Simulation summary

orthorhombic AlZn2NO2 (Cmc21)
functional: DFT-PBEsol
volume of the conventional unit cell (Z = 4): 271.3 Å³
volume per atom: 11.30 Å³

rhombohedral TiZr3N4 (R-3m)
functional: DFT (r2SCAN)
volume of the conventional unit cell (hexagonal axes): 274.3 Å³
number of atoms in the cell: 24